First-principles data

Q: What does r2SCAN+rVV10 give for a-Ta–Y–Zr–O (24 at.% Ta, 4.2 at.% Y, 1.8 at.% Zr and 70 at.% O) (remark: a learned potential made the glass)?
A: The harmonic heat capacity (100 K) is 0.134 J/(g K), the harmonic heat capacity (150 K) is 0.196 J/(g K), the harmonic heat capacity (200 K) is 0.244 J/(g K), the harmonic heat capacity (250 K) is 0.281 J/(g K), the harmonic heat capacity (300 K) is 0.308 J/(g K) and the harmonic heat capacity (400 K) is 0.345 J/(g K).

Task: estimate the r2SCAN+rVV10 result for a-SnSbSe (atomic ratio Sn:Sb:Se = 15:33:52) (remark: a learned potential made the glass).
Answer: harmonic heat capacity (500 K) 0.249 J/(g K) and harmonic heat capacity (600 K) 0.250 J/(g K)

Task: estimate the r2SCAN+rVV10 result for amorphous Si60Al40 oxynitride with 5% N (remark: a learned potential made the glass).
Answer: harmonic heat capacity (100 K) 0.251 J/(g K), harmonic heat capacity (150 K) 0.409 J/(g K), harmonic heat capacity (200 K) 0.545 J/(g K), harmonic heat capacity (250 K) 0.659 J/(g K), harmonic heat capacity (300 K) 0.753 J/(g K) and harmonic heat capacity (400 K) 0.893 J/(g K)

Task: estimate the r²SCAN result for Ni4W3B2P metallic glass (remark: a learned potential made the glass).
Answer: harmonic heat capacity (100 K) 0.141 J/(g K), harmonic heat capacity (150 K) 0.189 J/(g K), harmonic heat capacity (200 K) 0.220 J/(g K), harmonic heat capacity (250 K) 0.240 J/(g K), harmonic heat capacity (300 K) 0.254 J/(g K) and harmonic heat capacity (400 K) 0.270 J/(g K)